Compound  Theory  Shortest interfacial contact distance [Å]  Interfacial dipole [eV]
Mo3B2(100) [P4/mbm] on an YScO3(001) [Pnma] substrate  r2SCAN+rVV10  1.43  1.58